{"formula": "NbZr2S3Te3", "sg": "Cm", "xc": "r2SCAN+D3(BJ)", "unit cell volume (Z = 2) [Å³]": 460.8}
{"formula": "CdS", "sg": "P-6m2", "xc": "r2SCAN+D3(BJ)", "unit cell volume [Å³]": 41.18, "number of atoms in the cell": 2}
{"formula": "rhombohedral Zn4CdSeTe4", "sg": "R3m, No. 160", "xc": "Stillinger-Weber (force field)", "unit cell volume (hexagonal axes) [Å³]": 845.5, "number of formula units Z": 3, "volume per atom [Å³]": 28.18}
{"formula": "tetragonal Sn5STe4", "sg": "I4/mmm, No. 139", "xc": "DFT (PBE)", "unit cell volume [Å³]": 628.8, "number of formula units Z": 2}
{"formula": "orthorhombic C2Cl4N3P", "sg": "Cmcm, No. 63", "xc": "HSE06+D3", "unit cell volume [Å³]": 823.3, "number of formula units Z": 4}
{"formula": "hexagonal SnCoIn2", "sg": "P6_3/mmc, No. 194", "xc": "MACE-MPA-0 (machine-learned potential)", "unit cell volume [Å³]": 164.9, "number of atoms in the cell": 8, "volume per atom [Å³]": 20.61}
{"formula": "LiLaMnO4", "sg": "P4/nmm", "xc": "PBE+U", "unit cell volume (14 atoms) [Å³]": 168.1}
{"formula": "InAl2P3", "sg": "P3m1", "xc": "GFN1-xTB (tight binding)", "unit cell volume [Å³]": 138.6, "number of formula units Z": 1}
{"formula": "cubic elpasolite YKCs2F6", "xc": "r2SCAN meta-GGA", "unit cell volume (40 atoms) [Å³]": 840.0, "volume per atom [Å³]": 21.00}
{"formula": "chalcopyrite CuGaTe2", "sg": "I-42d", "xc": "PBEsol+D3(BJ)", "unit cell volume (16 atoms) [Å³]": 420.9, "volume per atom [Å³]": 26.31}
{"formula": "monoclinic PtY2P2S", "sg": "P2_1/m, No. 11", "xc": "r2SCAN+rVV10", "unit cell volume (Z = 2) [Å³]": 239.5}
{"formula": "tetragonal Sn2SrBaN4", "sg": "I-4, No. 82", "xc": "DFT (PBEsol)", "unit cell volume (16 atoms) [Å³]": 279.3}
{"formula": "tetragonal Zn3Mg2O5", "sg": "I4/mmm, No. 139", "xc": "r2SCAN meta-GGA", "unit cell volume [Å³]": 191.6, "number of formula units Z": 2}
{"formula": "alpha-silicon nitride", "xc": "PET-OMAD-S+D3(BJ) (machine-learned potential)", "unit cell volume [Å³]": 291.1, "number of atoms in the cell": 28}
{"formula": "triclinic ZnCO3·5H2O", "sg": "P-1, No. 2", "xc": "r2SCAN+rVV10", "unit cell volume (Z = 2) [Å³]": 298.8}
{"formula": "hexagonal vanadium digermanide", "sg": "P6_222, No. 180", "xc": "PET-OMat-S (machine-learned potential)", "unit cell volume (9 atoms) [Å³]": 133.8, "volume per atom [Å³]": 14.86}
{"formula": "orthorhombic TaRhLa2O7", "sg": "Imma, No. 74", "xc": "r2SCAN meta-GGA", "unit cell volume (44 atoms) [Å³]": 591.8, "volume per atom [Å³]": 13.45}
{"formula": "orthorhombic phosphorus pentasulfide", "sg": "Fdd2, No. 43", "xc": "DFT (PBEsol)", "unit cell volume (56 atoms) [Å³]": 1374}
{"formula": "Cd4STeSe2", "sg": "Pc", "xc": "r2SCAN meta-GGA", "unit cell volume [Å³]": 470.7, "number of formula units Z": 2}
{"formula": "orthorhombic Cu3AsS4", "sg": "Pmn2_1, No. 31", "xc": "PET-OMAD-S (machine-learned potential)", "unit cell volume [Å³]": 283.8, "number of formula units Z": 2}
{"formula": "trigonal Hg4STe3", "sg": "P3m1, No. 156", "xc": "vdW-DF2", "unit cell volume [Å³]": 305.4, "number of formula units Z": 1, "volume per atom [Å³]": 38.17}
{"formula": "tetragonal Au2Y", "sg": "I4/mmm, No. 139", "xc": "DFT (PBE)", "unit cell volume (6 atoms) [Å³]": 127.4, "volume per atom [Å³]": 21.23}
{"formula": "wurtzite indium antimonide", "xc": "DFT-LDA", "unit cell volume (Z = 2) [Å³]": 134.8, "volume per atom [Å³]": 33.69}
{"formula": "orthorhombic Zn2NiPd", "sg": "Pmmm, No. 47", "xc": "DFT (PBEsol)", "unit cell volume (4 atoms) [Å³]": 50.24}
{"formula": "cubic AlGaAu", "sg": "F-43m, No. 216", "xc": "DFT (PBE)", "unit cell volume [Å³]": 226.7, "number of atoms in the cell": 12, "volume per atom [Å³]": 18.89}
{"formula": "Cd4SnTe5", "sg": "I4/mmm", "xc": "HSE06 hybrid DFT", "unit cell volume (Z = 2) [Å³]": 574.0, "volume per atom [Å³]": 28.70}
{"formula": "tetragonal Cu2CoRu", "sg": "P4/mmm, No. 123", "xc": "PET-OMat-S (machine-learned potential)", "unit cell volume [Å³]": 49.22, "number of atoms in the cell": 4, "volume per atom [Å³]": 12.31}
{"formula": "hexagonal Cu3CaB", "sg": "P-6m2, No. 187", "xc": "r2SCAN meta-GGA", "unit cell volume [Å³]": 71.12, "number of atoms in the cell": 5}
{"formula": "monoclinic MgSnAs2O8", "sg": "C2/m, No. 12", "xc": "r2SCAN meta-GGA", "unit cell volume (Z = 2) [Å³]": 294.2, "volume per atom [Å³]": 12.26}
{"formula": "PbZnS2", "sg": "P-4m2", "xc": "RPBE", "unit cell volume (4 atoms) [Å³]": 113.1}
{"formula": "tetragonal MnCaSrSeO6", "sg": "I-4, No. 82", "xc": "vdW-DF2", "remark": "not the ground state", "unit cell volume (20 atoms) [Å³]": 249.0, "volume per atom [Å³]": 12.45}
{"formula": "trigonal IrSeI", "sg": "P3m1, No. 156", "xc": "optB86b-vdW", "unit cell volume (Z = 1) [Å³]": 72.36}